DFT results

According to r2SCAN, orthorhombic Sc5As4S (#71) has an interband ε2 (3 eV) of 11 and an interband ε2 (5 eV) of 8.4.
At the r2SCAN+U level, monoclinic SrMnGa2O6 (#15) (remark: the magnetic order is undecided) shows a magnetic moment of 0.30 μB/atom.
At the r2SCAN level, tetragonal LaNiRhB2C (#119) shows a quadrupole coupling size (B) of 1.35 MHz, a highest NQR line (B) of 0.682 MHz, a field gradient Vzz (C) of -1.74 ×10²¹ V/m² and a field gradient's asymmetry (C) of 0.00.
At the r2SCAN level, orthorhombic Rb2ZrSiO5 (#62) shows an electron effective mass of 1.40 m_e.
According to HSE06, monoclinic Na2CdSnS4 (#5) has a formation energy of -0.90 eV/atom.
At the HSE06 level, monoclinic TlZnI3 (#12) shows a computed band gap of 3.71 eV.
According to r2SCAN+rVV10, trigonal RbSnSbI6 (#149) has a field gradient Vzz (Sb) of -0.008 ×10²¹ V/m², a field gradient's asymmetry (Sb) of 0.00, a quadrupole coupling size (Sb) of 0.100 MHz, a highest NQR line (Sb) of 0.030 MHz, a field gradient Vzz (I) of -31.2 ×10²¹ V/m² and a field gradient's asymmetry (I) of 0.96.
At the HSE06+D3 level, cubic CdSe (#216) shows a computed band gap of 1.58 eV. In experiments on CdSe (F-43m), the band gap is 1.7 eV (sphalerite, 300 K, direct).
According to r2SCAN, tetragonal La2Cu3Ga4Sn (#115) has a formation energy of -0.52 eV/atom.
According to r2SCAN + spin-orbit coupling, tetragonal RhPt9Cu2 (#123) has an orbital moments (spins along c, Cu) of -0.010 μB and an orbital moments (spins along a, Cu) of -0.007 μB.
At the r2SCAN level, rhombohedral Sr5ZrTi4O15 (#166) shows a field gradient Vzz (Zr) of -2.48 ×10²¹ V/m², a field gradient's asymmetry (Zr) of 0.00, a quadrupole coupling size (Zr) of 10.6 MHz and a highest NQR line (Zr) of 3.17 MHz.
According to LDA, trigonal Nb3AlC2 (#164) has a bulk modulus of 217 GPa.